Compound & Symmetry & Functional & Remark & E_f [eV/atom] & experimental value \\
\hline
CrTeCl & P3m1, trigonal & r2SCAN+rVV10 & - & -0.94 & - \\
HgZn2SeTe2 & I-4m2, tetragonal & DFT (PBE) & - & -0.36 & - \\
CrNbVO6 & Cm, monoclinic & r2SCAN meta-GGA & - & -2.67 & - \\
PdPtI4 & R32, rhombohedral & HSE06+D3 & - & -0.13 & - \\
Li8GdCu & P4/mmm, tetragonal & r2SCAN meta-GGA & - & 0.02 & - \\
Li3Mn2NiP3 & P4/nmm, tetragonal & r2SCAN meta-GGA & - & -0.70 & - \\
Mg6TiAlB4 & P-6m2, hexagonal & r2SCAN meta-GGA & - & -0.28 & - \\
KGaI4 & P21/c, monoclinic & HSEsol & - & -0.97 & - \\
Pt2Be & I4/mmm, tetragonal & r2SCAN meta-GGA & - & -0.59 & - \\
RbCo2O4 & P21/m, monoclinic & r2SCAN meta-GGA & - & -1.45 & - \\
Fr2NaInI6 & Fm-3m & r2SCAN+rVV10 & - & -1.25 & - \\
Li7CuFe2O10 & P-1, triclinic & r2SCAN+U & - & -1.71 & - \\
SrGaSnH & P3m1, trigonal & r2SCANh & - & -0.57 & - \\
CrV2O6 & P42/mnm & r2SCAN meta-GGA & - & -2.51 & - \\
cristobalite-type BPO4 & I-4, tetragonal & r2SCAN meta-GGA & - & -2.53 & - \\
Ge4S2SeTe & Cm, monoclinic & DFT (PBE) & doubtful: it includes the strain energy of another functional's geometry & -0.18 & - \\
Ba3SrTa2O9 & P-3m1, trigonal & r2SCAN meta-GGA & - & -3.27 & - \\
WMnSi & Cmcm & r2SCAN meta-GGA & - & -0.26 & - \\
Fe3Co2Ni & P4/mmm & r2SCAN meta-GGA & doubtful: it includes the strain energy of another functional's geometry & -0.13 & - \\
TaMo3 & Cmmm & LAK & - & -0.07 & - \\
Fe5Co4Ni & Cmmm, orthorhombic & PET-OMat-S (machine-learned potential) & - & -0.03 & - \\
TiNbMoAl5 & P4/mmm & r2SCAN meta-GGA & - & -0.32 & - \\
B2 YbZn & - & r2SCAN meta-GGA & - & -0.37 & - \\
Ce2Rh3Ge5 & Ibam, orthorhombic & r2SCAN meta-GGA & - & -0.86 & - \\
Hg2SO4 & C2 & HSE06 hybrid DFT & - & -0.99 & Hg2SO4 (P2/c): formation enthalpy = -741.99 kJ/mol (298 K) \\
ScTiTaO6 & P21/c, monoclinic & r2SCAN meta-GGA & - & -3.42 & - \\
α-UO3 & P-3m1 & r2SCAN+U & - & -3.07 & UO3 (phase not stated): formation enthalpy = -294 kcal/mol (298 K) \\
Na2TlAs & Fm-3m & r2SCAN meta-GGA & - & -0.35 & - \\
K2CrAs & Cmcm, orthorhombic & r2SCAN+rVV10 & - & -0.28 & - \\
Tl2BrF & I4/mcm, tetragonal & rev-vdW-DF2 & - & -1.28 & - \\
NbPt2 & Immm, orthorhombic & DFT-LDA & doubtful: it includes the strain energy of another functional's geometry & -0.75 & - \\
ZrPd2Si2 & I4/mmm & r2SCAN meta-GGA & - & -0.81 & - \\